At the DFT-r2SCAN level, ordered Mg0.5Cd0.5S (P3m1) shows a density of states effective mass for electrons of 0.23 m_e, an effective density of states at the conduction band edge at room temperature of 2.7e+18 cm⁻³, a spacing of the two lowest CBs of 1.79 eV, an effective hole mass of 1.3 m_e, a hole DOS effective mass of 2.4 m_e and an effective density of states for holes at room temperature of 9.1e+19 cm⁻³.